{"formula": "La3Co4Zn2", "sg": "C2/m", "xc": "DFT (r2SCAN)", "B_0 [GPa]": 70}
{"formula": "Cs2LiVS4", "sg": "Fddd", "xc": "r²SCAN+rVV10", "B_0 [GPa]": 18}
{"formula": "Sc3Mg3PtSi2", "sg": "P-62m", "xc": "DFT (r2SCAN)", "B_0 [GPa]": 89}
{"formula": "ScZr3Fe8", "sg": "R3m", "xc": "DFT (r2SCAN)", "B_0 [GPa]": 133}
{"formula": "SmCu2Ge2", "sg": "I4/mmm", "xc": "DFT (r2SCAN)", "B_0 [GPa]": 110}
{"formula": "beta-Ba3Ge4", "xc": "DFT (r2SCAN)", "B_0 [GPa]": 34}
{"formula": "RuSbTe", "sg": "Pmn21", "xc": "DFT (r2SCAN)", "B_0 [GPa]": 115}
{"formula": "Ga5AlAs2Sb4", "sg": "P3m1", "xc": "hybrid DFT (HSE06)", "B_0 [GPa]": 58}